Computed values

compound	space group	theory	result
orthorhombic CaIrNi	#74	PET-OMat-S (machine-learned potential)	volume of the unit cell 200.6 Å³; number of formula units Z 4; volume per atom 16.72 Å³
hexagonal InIrPa	#189	r2SCAN	cell volume V (Z = 3) 190.9 Å³; volume per atom 21.21 Å³
NiPd3Co4	C222	PBEsol	volume of the conventional unit cell 194.7 Å³; number of formula units Z 2
sphalerite zinc telluride	-	HSE06	cell volume 232.6 Å³; number of atoms in the cell 8; volume per atom 29.07 Å³
LiSb3O4I2	Amm2	r2SCAN+rVV10	conventional cell volume (Z = 2) 380.2 Å³
CuMnCr2O6	P1	r2SCAN	volume of the conventional unit cell 96.00 Å³; number of formula units Z 1; volume per atom 9.600 Å³
RbSbTe2	R3m	PET-MAD-S 1.6 (machine-learned potential)	unit cell volume (hexagonal axes, 12 atoms) 455.7 Å³
hexagonal SnC (tin monocarbide)	#186	r2SCAN	volume of the unit cell 128.7 Å³; number of formula units Z 4
rhombohedral HfSSe	#166	r2SCAN	unit cell volume (hexagonal axes) 460.4 Å³; number of atoms in the cell 18
tetragonal ordered In₀.₂Al₀.₈As	#82	r2SCAN+rVV10	unit cell volume (20 atoms) 473.0 Å³
orthorhombic HfSc₂Te₄	#65	WC	volume of the unit cell 377.9 Å³; number of atoms in the cell 14
Ba4AsTe2Br	I4/mmm	r2SCAN	conventional cell volume 666.6 Å³; number of atoms in the cell 16; volume per atom 41.66 Å³
rhombohedral Mg₃SiTe	#161	PBE	volume of the unit cell (hexagonal axes, 30 atoms) 764.1 Å³; volume per atom 25.47 Å³
rhombohedral Cu₂Se (dicopper selenide)	#166	PET-OMat-S (machine-learned potential)	cell volume (hexagonal axes, Z = 6) 385.1 Å³
NiO2	R-3m	HSE06+D3	volume of the unit cell (hexagonal axes) 90.63 Å³; number of atoms in the cell 9
hexagonal AgNi	#194	PBEsol	unit cell volume (Z = 2) 54.39 Å³
orthorhombic Ag₃PTe₄	#31	HSE06	unit cell volume 491.0 Å³; number of atoms in the cell 16
tetragonal AlNi₂Ti	#123	BEEF-vdW	unit cell volume 52.35 Å³; number of formula units Z 1
GaMg2Ge	R3m	r2SCAN+SOC	unit cell volume (hexagonal axes, Z = 3) 255.1 Å³; volume per atom 21.26 Å³
hexagonal HgKSb	#194	r2SCAN	cell volume V 208.1 Å³; number of formula units Z 2
Hf3GeO8	I-42m	r2SCAN	unit cell volume (Z = 2) 259.4 Å³
tetragonal Cd₄SSe₂Te	#115	PBEsol	volume of the unit cell 228.9 Å³; number of formula units Z 1
monoclinic CdMg₅O₆	#8	MACE-MPA-0 (machine-learned potential)	cell volume 308.2 Å³; number of atoms in the cell 24
EuRu4Sb12	Im-3	PBEsol	cell volume 796.6 Å³; number of atoms in the cell 34